DFT results

Compound & Space group & System & Theory & Remark & Result & lab value \\
\hline
Sn impurity on a mixed (Ge,Si) site at the interface between C49-TiSi$_{2}$(010) and Si$_{0.5}$Ge$_{0.5}$(001) & - & sheet concentration of 1.62×10¹⁴ atoms/cm² & DFT-HSE06 & an idealized interface; the same calculation in r2SCAN failed its lab check & dopant energy at the interface relative to that in bulk Si$_{0.5}$Ge$_{0.5}$ -0.29 eV; segregation energy referenced to the C49-TiSi$_{2}$ interior (negative favours the interface) -1.40 eV; ΔE$_{part}$ = E$_{bulk}$(C49-TiSi$_{2}$) − E$_{bulk}$(Si$_{0.5}$Ge$_{0.5}$) 1.11 eV; n-SBH shift relative to the undoped interface 0.08 eV & - \\
LaRhTl & P$\bar{6}$2m & - & DFT-r2SCAN & - & mean Bader effective charge Q$_{B}$ of La 1.43 e; mean Bader effective charge Q$_{B}$ of Rh -1.10 e; mean Bader effective charge Q$_{B}$ of Tl -0.33 e & - \\
Pd5Ag3 & Cmmm & +0.8% uniaxial strain along [010] & DFT-r2SCAN & - & first-shell Ag bond distance (max.) 2.853 Å; average transverse strain -0.323 % & - \\
SrCa$_{2}$ZnF$_{8}$ & P2/m & - & DFT-r2SCAN & - & shortest Zn–F distance 2.06 Å; shortest Ca–F distance 2.30 Å; shortest Sr–F distance 2.39 Å & - \\
Gd$_{2}$Zn$_{2}$SbAsO$_{2}$ & P4mm & - & DFT-r2SCAN & - & 5d-projected electron count per Gd site in the occupied bands 1.4; centroid of the occupied Gd 5d PDOS (E$_{VBM}$ = 0) -4.79 eV; 4f-projected electron count per Gd site in the occupied bands 7.1; centroid of the occupied Gd 4f PDOS (E$_{VBM}$ = 0) -5.42 eV; 3d-projected electron count per Zn site in the occupied bands 10; centroid of the occupied Zn 3d PDOS (E$_{VBM}$ = 0) -7.86 eV & - \\
Ca2P2S6 & P21/c & at 600 K & DFT-r2SCAN & - & cubic-to-harmonic force ratio in percent at classical thermal displacements 23; 100 × τ$_{4ph}$⁻¹/τ$_{total}$⁻¹ for heat-carrying modes 22; percentage contribution of tunneling to thermal conductivity 36 & - \\
La18Mn8GaSb36 & C2 & - & DFT-r2SCAN & - & D$_{calc}$ 6.58 g/cm³; decomposition energy (negative if stable) 30 meV/atom; cohesive energy (E$_{coh}$) 3.95 eV atom⁻¹; D(E$_{F}$) 0.27 per eV per atom & - \\
β-CaB$_{4}$O$_{7}$ & - & O-site N, Wyckoff position 4b at (0.23, 0.86, 0.66) & r2SCAN with HSE06 band edges & further charges may be stable & E(0/1-) - E$_{VBM}$ 2.50 eV; E$_{CBM}$ - E(0/1-) 6.09 eV & - \\
ZrRuSi & Pnma & +1.2% uniaxial strain along [001] & DFT-r2SCAN & - & density of electronic states g(E) within roughly 0.4 eV on either side of the Fermi level 0.445 states/eV per atom; energy difference ΔE with respect to the unstrained lattice 1.020 meV/atom; stress along the uniaxial loading direction (positive for tension) 1.730 GPa & - \\
W$_{5}$MoN$_{6}$ & P3m1 & +1% (0001) biaxial strain & r2SCAN+SOC & - & density of electronic states g(E) within roughly 0.4 eV on either side of the Fermi level 0.652 states/eV per atom & - \\
Cu$_{3}$CrO$_{6}$ & R$\bar{3}$ & - & DFT-r2SCAN & - & mean on-site force constant Φ$_{ii}$ of Cu 238 N/m; mean on-site force constant Φ$_{ii}$ of Cr 220 N/m; mean on-site force constant Φ$_{ii}$ of O 175 N/m & - \\
β-Ga2O3 & C2/m & - & DFT-r2SCAN & - & lowest zone-center optical phonon frequency (negative if imaginary) 111.3 cm-1; directionally averaged lattice thermal conductivity κ$_{L}$ at 300 K 17.92 W/mK; average κ$_{L}$ at 300 K (isotopically pure) 18.10 W/mK & thermal conductivity = 21 W/(m K) (β) \\